{"compound": "rutile manganese(IV) oxide", "method": "a learned potential, Reuss's bound at 300 K, on a structure that the potential relaxed and DFT didn't", "MLIP-predicted bulk modulus (Reuss average) at 300 K [GPa]": 230.5, "experiment": "bulk modulus 260 GPa (pyrolusite, isothermal)"}
{"compound": "monoclinic MnBO3", "space_group": "C2/c", "method": "PET-OMat, Reuss's bound at 300 K (on a structure that the potential relaxed and DFT didn't)", "MLIP-predicted bulk modulus (Reuss average) at 300 K [GPa]": 121}